{"formula": "rocksalt HRb", "sg": "Fm-3m", "xc": "r2SCAN+rVV10", "elastic constant (C11) [GPa]": 30.9, "elastic constant (C12) [GPa]": 3.8, "elastic constant (C44) [GPa]": 6.8}